Calculated properties

Q: What does r2SCAN+U give for TlMn2OF7 (Imm2)?
A: The unit cell volume is 294.8 Å³, the number of atoms in the cell is 22 and the volume per atom is 13.40 Å³.

Q: What does PET-OMat-S (machine-learned potential) give for Ni2HfTiO6 (R3, No. 146)?
A: The unit cell volume (hexagonal axes, 30 atoms) is 327.9 Å³ and the volume per atom is 10.93 Å³.

Q: What does PBEsol give for RbSc(SeO3)2 (P63mc, No. 186)?
A: The unit cell volume is 332.8 Å³ and the number of formula units Z is 2.

Task: estimate the PET-OMat-S (machine-learned potential) result for TaCrN2 (Imm2, No. 44).
Answer: unit cell volume (8 atoms) 76.60 Å³

Task: estimate the PBEsol result for InGaAlSb3 (P3m1).
Answer: unit cell volume (Z = 1) 184.9 Å³

Q: What does PBEsol give for Rb3Au2I (Immm, No. 71)?
A: The unit cell volume is 521.4 Å³ and the number of formula units Z is 2.

Q: What does LDA give for omeiite (OsAs2) (Pnnm)?
A: The unit cell volume is 101.2 Å³, the number of atoms in the cell is 6 and the volume per atom is 16.87 Å³.

Q: What does LDA give for Hf2PtSe4TeS (Cm, No. 8)?
A: The unit cell volume is 407.0 Å³ and the number of atoms in the cell is 18.

Q: What does PET-OMat-S+D3(BJ) (machine-learned potential) give for ScSb3Se6 (R3m)?
A: The unit cell volume (hexagonal axes, Z = 3) is 775.6 Å³.

Task: estimate the HISS+SOC result for WMo15 (Pm-3m, No. 221).
Answer: unit cell volume 246.0 Å³ and number of formula units Z 1

Q: What does r²SCAN give for HfNbMn4 (F-43m, No. 216)?
A: The unit cell volume is 372.0 Å³ and the number of atoms in the cell is 24.

Task: estimate the PBE result for ZrFeAuIn (P4mm).
Answer: unit cell volume (Z = 1) 73.38 Å³

Task: estimate the r2SCAN+D4 result for C18H8N4O2 (C2/m, No. 12).
Answer: unit cell volume (Z = 2) 617.1 Å³

Task: estimate the r2SCAN+rVV10 result for Ca2Y3O2N2H (I4/mmm, No. 139).
Answer: unit cell volume (20 atoms) 285.4 Å³

Q: What does r²SCAN give for Mg14AgIn (P4/mmm)?
A: The unit cell volume (Z = 1) is 347.8 Å³.

Q: What does r²SCAN give for Cu2Ti2O5 (C2/m, No. 12)?
A: The unit cell volume is 199.1 Å³ and the number of formula units Z is 2.